DFT results

Holes in MgZrN2 [I41/amd] was studied in HSE06 + spin-orbit coupling, where its largest ratio of power factor to scattering time at 300 K with a thermopower of at least 100 μV/K in magnitude equals 9.9 ×10¹⁰ W/(m K² s) and its largest ratio of power factor to scattering time at 600 K with a thermopower of at least 100 μV/K in magnitude equals 33 ×10¹⁰ W/(m K² s).